First-principles data

DD-RSH-CAM run on CsNO2 [P3_121], V_{O} finished: transition level above valence band (+2/+1) = 0.22 eV, transition level below conduction band (+2/+1) = 7.48 eV, transition level above valence band (+1/0) = 3.59 eV, transition level below conduction band (+1/0) = 4.11 eV
DD-RSH-CAM run on BiPO4 [P2_1/m], F_{O}, Wyck. 2e, frac. coords [0.37, 0.25, 0.6] finished: transition level above valence band (+1/-1) = 5.01 eV, transition level below conduction band (+1/-1) = 1.55 eV